DFT results

crystal & method & valence offset (film less substrate) [eV] & conduction offset (film less substrate) [eV] \\
\hline
tetragonal ZrO2(001) on tetragonal Ba2OTe(001) & r2SCAN+rVV10 with HSE06 band edges & -3.16 & 0.12 \\